Simulation summary

Task: estimate the PBEsol result for MgGe2O5 in P-1.
Answer: unit cell volume 162.7 Å³, number of atoms in the cell 16 and volume per atom 10.17 Å³

Task: estimate the PBE result for rocksalt ScSe in Fm-3m.
Answer: conventional cell volume 164.7 Å³, number of formula units Z 4 and volume per atom 20.59 Å³

Q: What does MACE-MPA-0 (machine-learned potential) give for SrGa2Se4 in Cccm?
A: The unit cell volume is 780.0 Å³ and the number of formula units Z is 4.

Task: estimate the PBE result for ZrSn2GeSi2N8 in Pm.
Answer: conventional cell volume (Z = 1) 195.0 Å³